| Formula | Space group | Method | Result |
|---|---|---|---|
| BiTeCl | P63mc | r2SCAN+rVV10 | rms vibrational amplitude of bismuth along a single axis at T = 0 K 0.038 Å; rms vibrational amplitude of tellurium along a single axis at T = 0 K 0.041 Å; rms vibrational amplitude of chlorine along a single axis at T = 0 K 0.064 Å |
| GaScLa2O6 | P21/c | r2SCAN meta-GGA | rms vibrational amplitude of lanthanum along a single axis at T = 0 K 0.034 Å; rms vibrational amplitude of scandium along a single axis at T = 0 K 0.038 Å; rms vibrational amplitude of gallium along a single axis at T = 0 K 0.035 Å; rms vibrational amplitude of oxygen along a single axis at T = 0 K 0.057 Å |
| In5S5Br | Pmn21 | r2SCAN meta-GGA | rms vibrational amplitude of indium along a single axis at T = 0 K 0.047 Å; rms vibrational amplitude of sulfur along a single axis at T = 0 K 0.054 Å; rms vibrational amplitude of bromine along a single axis at T = 0 K 0.050 Å |
| 2H-MoSe2 | P63/mmc | r2SCAN+rVV10 | rms vibrational amplitude of molybdenum along a single axis at T = 0 K 0.032 Å; rms vibrational amplitude of selenium along a single axis at T = 0 K 0.037 Å |
| BiGeTe3 | C2/m | r2SCAN+rVV10 | rms vibrational amplitude of bismuth along a single axis at T = 0 K 0.039 Å; rms vibrational amplitude of germanium along a single axis at T = 0 K 0.054 Å; rms vibrational amplitude of tellurium along a single axis at T = 0 K 0.043 Å |
| V5Te4 | C2/m | r2SCAN meta-GGA | rms vibrational amplitude of vanadium along a single axis at T = 0 K 0.043 Å; rms vibrational amplitude of tellurium along a single axis at T = 0 K 0.036 Å |
| ScBiS3 | R3c | r2SCAN meta-GGA | rms vibrational amplitude of bismuth along a single axis at T = 0 K 0.038 Å; rms vibrational amplitude of scandium along a single axis at T = 0 K 0.048 Å; rms vibrational amplitude of sulfur along a single axis at T = 0 K 0.055 Å |
| Os2Cd2O7 | Fd-3m | r2SCAN meta-GGA | rms vibrational amplitude of cadmium along a single axis at T = 0 K 0.040 Å; rms vibrational amplitude of osmium along a single axis at T = 0 K 0.025 Å; rms vibrational amplitude of oxygen along a single axis at T = 0 K 0.057 Å |
| CrAlZnO4 | Imma | r2SCAN+U | rms vibrational amplitude of zinc along a single axis at T = 0 K 0.039 Å; rms vibrational amplitude of aluminum along a single axis at T = 0 K 0.042 Å; rms vibrational amplitude of chromium along a single axis at T = 0 K 0.035 Å; rms vibrational amplitude of oxygen along a single axis at T = 0 K 0.049 Å |
| AgTmTe2 | P-421m | r2SCAN+rVV10 | rms vibrational amplitude of silver along a single axis at T = 0 K 0.052 Å; rms vibrational amplitude of thulium along a single axis at T = 0 K 0.037 Å; rms vibrational amplitude of tellurium along a single axis at T = 0 K 0.039 Å |
| Na2Gd2MgSi4O12F2 | P21/c | r2SCAN meta-GGA | rms vibrational amplitude of sodium along a single axis at T = 0 K 0.073 Å; rms vibrational amplitude of gadolinium along a single axis at T = 0 K 0.031 Å; rms vibrational amplitude of magnesium along a single axis at T = 0 K 0.049 Å; rms vibrational amplitude of silicon along a single axis at T = 0 K 0.041 Å; rms vibrational amplitude of oxygen along a single axis at T = 0 K 0.057 Å; rms vibrational amplitude of fluorine along a single axis at T = 0 K 0.058 Å |
| pseudowollastonite (CaSiO3) | C2/c | r2SCAN meta-GGA | rms vibrational amplitude of calcium along a single axis at T = 0 K 0.050 Å; rms vibrational amplitude of silicon along a single axis at T = 0 K 0.042 Å; rms vibrational amplitude of oxygen along a single axis at T = 0 K 0.061 Å |